DFT results

Compound & Space group & Theory & Result \\
\hline
IrHfLiGe & F$\bar{4}$3m, cubic & DFT-PBEsol & unit cell volume 237.3 Å³; number of formula units Z 4 \\
TiZrMn$_2$O$_6$ & R3, rhombohedral & PET-OMat-S (machine-learned potential) & unit cell volume (hexagonal axes) 358.6 Å³; number of formula units Z 3; volume per atom 11.95 Å³ \\
Nb$_4$Sr$_3$CsO$_{13}$ & P4/mmm, tetragonal & DFT-r2SCAN & unit-cell volume (21 atoms) 307.2 Å³ \\
Pt$_8$Mo & I4/mmm, tetragonal & GFN1-xTB (tight binding) & unit cell volume 317.1 Å³; number of formula units Z 2 \\
antimony selenoiodide (SbSeI) & Pnma, orthorhombic & r²SCAN+D4 & cell volume 390.8 Å³; number of formula units Z 4 \\
CuGaSe2 & P3m1 & PET-OMat-S (machine-learned potential) & unit cell volume 91.68 Å³; number of atoms in the cell 4 \\
Ni$_8$Zn$_7$LiO$_{16}$ & R$\bar{3}$m, rhombohedral & r²SCAN+U & unit cell volume (hexagonal axes) 893.8 Å³; number of atoms in the cell 96 \\
CrRbSe$_2$ & R$\bar{3}$m, rhombohedral & DFT (LDA) & conventional cell volume (hexagonal axes) 277.9 Å³; number of formula units Z 3 \\
C16H18Br2N2NiO2S4 & P-1 & r²SCAN+rVV10 & cell volume 531.0 Å³; number of atoms in the cell 45 \\
SnGe$_4$ & R3m, rhombohedral & GFN1-xTB (tight binding) & volume of the unit cell (hexagonal axes) 775.9 Å³; number of atoms in the cell 30 \\
AlCo$_2$ & P6$_3$/mmc, hexagonal & DFT-r2SCAN & conventional cell volume 70.21 Å³; number of atoms in the cell 6 \\
ZnPbSn2O6 & Cm & DFT-PBE & unit-cell volume 338.1 Å³; number of formula units Z 2 \\
Cr$_3$Tl$_2$Te$_6$ & C2/m, monoclinic & r²SCAN+rVV10 & unit cell volume (Z = 2) 655.8 Å³ \\
B2 PdMg & - & DFT-PBEsol & volume of the unit cell (Z = 1) 31.11 Å³ \\
Ba3Y2O6 & Pbam & DFT-r2SCAN & unit cell volume (44 atoms) 787.6 Å³; volume per atom 17.90 Å³ \\
FeNaRb$_2$F$_6$ elpasolite & - & PBE+U & conventional cell volume (Z = 4) 639.2 Å³ \\
NiPd$_2$PtSi$_4$ & Pm, monoclinic & DFT-PBEsol & unit cell volume (16 atoms) 224.0 Å³ \\
GaSbTe$_3$ & R3m, rhombohedral & PBE+D3 & volume of the unit cell (hexagonal axes, 15 atoms) 429.0 Å³; volume per atom 28.60 Å³ \\
KNaZn3O4 & Cm & DFT-PBEsol & unit cell volume (18 atoms) 241.6 Å³ \\
PdCo$_2$Fe$_3$ & P4/mmm, tetragonal & r²SCAN+rVV10 & unit-cell volume 72.57 Å³; number of atoms in the cell 6 \\
AuGeSb & P2$_1$3, cubic & OFR2 & volume of the unit cell 260.8 Å³; number of atoms in the cell 12 \\
PbSn11S24 & R-3 & HSE06+D3 & volume of the conventional unit cell (hexagonal axes) 2360 Å³; number of formula units Z 3; volume per atom 21.85 Å³ \\
TaSnS$_3$ & Pnma, orthorhombic & DFT-r2SCAN & volume of the unit cell (20 atoms) 450.6 Å³ \\
ZrTeI & Pmmn, orthorhombic & vdW-DF3-opt2 & conventional cell volume 184.7 Å³; number of formula units Z 2; volume per atom 30.78 Å³ \\